Computed values

Hf2Ta2GaC3 (#194) by r²SCAN -> atomic volume 13.4 Å^3/atom
Ca3ZnMnO6 (#167) by r2SCAN+U -> mean local plus induced spin moment per Mn atom 3 μ_B
BaAg2Zn4 (#139) by r²SCAN (remark: metallic, and in good metals electrons carry most of the heat) -> Pugh ratio (K/G) 2.20, longitudinal sound velocity 3.66 km/s, S-wave velocity VS 1.94 km/s, average elastic wave velocity vm 2.17 km/s, ΘD 241 K, κL,min 0.58 W/(m·K)
Bi2MgHfO6 (#146) by r²SCAN -> E_f -2.34 eV per atom
WAl12 (#204) by r²SCAN -> dNN(W–Al) 2.71 Å
NaBr(100) on top of PbS(100), fit 2 by r2SCAN+rVV10 with HSE06 band edges -> VBM of the film relative to the substrate -2.55 eV, CBM of the film relative to the substrate 2.34 eV
Sc4SiTe3 (#139), silicon-site nickel, 1 of 4 replaced by HSE06 -> substitution energy E_sub 1.15 eV
HfTiSeTe3 (#6) by rev-vdW-DF2 -> E_f -0.87 eV per atom
Ni5In2 (Cccm) by r²SCAN -> atomic volume 13.3 Å^3/atom
La2Ru2Si (#15) by r²SCAN -> main component Vzz of the EFG tensor at La -19.1 ×10²¹ V/m², EFG asymmetry parameter η at the La site 0.75, magnitude of the La quadrupole coupling constant 95.1 MHz, highest nuclear quadrupole resonance frequency of lanthanum 19.2 MHz, main component Vzz of the EFG tensor at Ru 14.1 ×10²¹ V/m², EFG asymmetry parameter η at the Ru site 0.83
TmMoO4F (P21/c) by HSE06 (remark: 4f moments left out) -> net magnetic moment μ 0.00 Bohr magnetons per atom
CaIrF6 (#148) by r²SCAN -> calculated energy gap 0.47 eV
Fr2KCrCl6 (#225) by r2SCAN+U+rVV10 -> separation of the two highest valence bands in the VBM spin channel 0.00 eV
Ga2Te5 (digallium pentatelluride) (#87), (110)-oriented surface by r2SCAN+rVV10 (remark: about 0.6 eV more on a face of like energy) -> surface χ (semilocal DFT) 4.02 eV, E_vac − E_VBM (semilocal DFT) 5.20 eV
CsVS2 (C2/c), -3% uniaxial strain along [010], other dimensions held by HSE06 -> net magnetic moment μ 0.00 Bohr magnetons per atom
YPdSi3 (I4mm) by r²SCAN -> dNN(Pd–Si) 2.35 Å, dNN(Y–Si) 3.10 Å
Li3Mg2MoO6 (#12) by r2SCAN+U -> mean Bader effective charge QB of Li 0.90 e, mean Bader effective charge QB of Mg 1.75 e, mean Bader effective charge QB of Mo 2.61 e, mean Bader effective charge QB of O -1.47 e
Sr6YRh(BO3)6 (#148), p-type carriers by r2SCAN + SOC (remark: The holes are so heavy that they may hop rather than move in bands, which the calculation assumes) -> Seebeck coefficient at 600 K and a carrier concentration of 1e+18 cm⁻³ 760 μV K⁻¹, Seebeck coefficient at 600 K and a carrier concentration of 1e+19 cm⁻³ 561 μV K⁻¹, Seebeck coefficient at 600 K and a carrier concentration of 1e+20 cm⁻³ 362 μV K⁻¹, Seebeck coefficient at 600 K and a carrier concentration of 1e+21 cm⁻³ 155 μV K⁻¹
C10H12ClNO (P-1) by r2SCAN+rVV10 -> electron density-of-states effective mass 2.5 mₑ, Nc at 300 K 9.8e+19 per cm³, CB1–CB2 separation 0.16 eV, hole mass 3.5 mₑ, valence-band density-of-states effective mass 5.1 mₑ, 300 K effective density of valence-band states NV 2.9e+20 per cm³
TlTaTeO6 (P312) by r²SCAN -> electron density-of-states effective mass 0.77 mₑ, Nc at 300 K 1.7e+19 per cm³, CB1–CB2 separation 2.39 eV, hole mass 0.78 mₑ, valence-band density-of-states effective mass 0.89 mₑ, 300 K effective density of valence-band states NV 2.1e+19 per cm³
cubic perovskite potassium calcium trichloride, p-type carriers by HSE06 + SOC -> (PF/τ)_max (300 K) 26 ×10¹⁰ W/(m K² s), (PF/τ)_max (600 K) 47 ×10¹⁰ W/(m K² s), (PF/τ)_max (900 K) 59 ×10¹⁰ W/(m K² s)
Rb4LiPu3O12 (#87) by r2SCAN+U -> net magnetic moment μ 0.15 Bohr magnetons per atom
C18H11N3O2 (#1) by r2SCAN+rVV10 -> E_above_hull 413 meV atom⁻¹, cohesive energy Ec 5.32 eV per atom, crystallographic density Dx 1.45 g cm⁻³
3R-copper indium oxide by r2SCAN0 -> calculated largest gap near EF 2.657 eV, calculated occupied-unoccupied gap 2.657 eV
Fe5Si (#164), (0001) biaxial strain, ε = +1% by PET-OMat-S (machine-learned potential) -> atomic volume 11.3 Å^3/atom
RbTe (#55) by PBEsol (remark: doubtful) -> relative permittivity εr (electronic contribution, averaged over directions) 6.859, directionally averaged long-wavelength refractive index 2.619
SrAlCr2O8 (#8) by r2SCAN+U -> density of states at the Fermi level 0.42 per eV per atom
amorphous In67Zr17Al16 oxide by r2SCAN+rVV10 (remark: a learned potential made the glass) -> dens. 6.069 g cm⁻³, Young modulus 113.981 GPa, mean cation coordination number 5.554, mean bond length ⟨d⟩ 2.108 Å, energy of formation from the elements -2.338 eV per atom
IrBrCl2 (#8) by r2SCAN+rVV10 -> E_above_hull 13 meV atom⁻¹, cohesive energy Ec 3.55 eV per atom, crystallographic density Dx 5.97 g cm⁻³, formation enthalpy with spin-orbit coupling -0.635 eV per atom
ScTaO4 (scandium orthotantalate) (#15), fixed YTaO4 cell by PBEsol (remark: without LO-TO splitting) -> ω_max(Γ) 739 cm^-1
Rb2TaBr5Cl (#107) by r2SCAN+rVV10 -> electron density-of-states effective mass 2.4 mₑ, Nc at 300 K 9.5e+19 per cm³, ΔE to next CB (same spin) 0.05 eV, hole mass 19 mₑ, valence-band density-of-states effective mass 10 mₑ, 300 K effective density of valence-band states NV 7.9e+20 per cm³
FrRbMnF6 (110) surface (#216), slab thickness = 9.4 Å by PBEsol -> surface ionization energy 6.75 eV